Simulation summary

According to DFT (r2SCAN), Mg2Pd3Sb [P-3m1] (+2.4% biaxial strain in the (0001) plane, other dimensions held) has a minimum optical phonon frequency ω_min at the Γ point (imaginary modes negative) of 56.14 1/cm.